First-principles data

Ti3In in P21/m by r2SCAN → highest spin moment in any atom-centred sphere 0.89 Bohr magnetons
LiPtAl₂ in Fm3̄m by r2SCAN → mean net atomic charge of Li from Bader analysis 0.84 e, mean net atomic charge of Pt from Bader analysis -4.44 e, mean net atomic charge of Al from Bader analysis 1.80 e
SrLaON in R3m by r2SCAN → hole effective mass mh* in the (001) plane 2.8 m_0, mh* (∥ c) 5.6 m_0
SrAuSnF₇ in P1 by r2SCAN → mass density 5.46 g/cm³, energy relative to the most stable decomposition products 53 meV/atom, atomisation energy per atom 4.23 eV/atom, N(EF) 0.09 per eV per atom
MgGa₂Te₃Se in P1 by r²SCAN+rVV10 → hole effective mass along a direction 16° from [11̄1̄] 0.37 m_0, hole effective mass along a direction 18° from [110] 0.92 m_0, hole effective mass along a direction 12° from [101] 4.1 m_0
(100) Ti₃C surface in Immm, thickness t = 9.1 Å by HISS → vacuum work function 3.01 eV
Ti₃Mn in Immm by r2SCAN → formation energy from the elements -0.08 eV/atom
RbMgBi in P4/nmm, -0.75% biaxial strain in the (110) plane by HSE06 → unit-cell edge length a 4.967 Å, c lattice constant 8.674 Å, mass density 4.948 g/cm³, average nearest-neighbor distance 3.247 Å, minimum distance from Rb to its nearest neighbors 3.742 Å, longest Rb bond length in the first coordination shell 3.966 Å
ReFeB₂ in Amm2 by HSE06 (remark: doubtful) → lowest zone-centre optic mode frequency (negative when imaginary) 198.5 1/cm
KAgIn₂Se₄ in R3̄m by r²SCAN+rVV10 → formation energy from the elements -0.77 eV/atom
Ba3RhAg in P21/m by r2SCAN → reflectivity for light of wavelength 450 nm 43 %, reflectivity for light of wavelength 550 nm 43 %, reflectivity for light of wavelength 633 nm 42 %, reflectivity for light of wavelength 650 nm 42 %
ordered In₀.₅Ga₁.₅O₃ in Cm, calculated at 600 K by r2SCAN → median group velocity of heat-carrying phonons along the direction of highest thermal conductivity 2.1 km/s, median lifetime of the phonons responsible for heat conduction along the easiest heat-flow direction 1.1 ps
Tl₂AgI₃ in R3̄ by r²SCAN+rVV10 → Vzz at the Tl nucleus -5.09 ×10²¹ V/m², EFG asymmetry parameter η at the Tl site 0.90
W₂Mo₅Cr in P2/m by r2SCAN → NN W–Mo separation 2.68 Å, shortest Mo–Mo bond length 2.69 Å, NN Mo–Cr separation 2.70 Å, NN W–Cr separation 2.70 Å
NpO₂I in P2₁/m by HSE06 → computed minimum direct band gap 1.29 eV
Ti2VSi3 in Amm2, -1.6% biaxial strain in the (100) plane by r2SCAN → lowest zone-centre optic mode frequency (negative when imaginary) 168.5 1/cm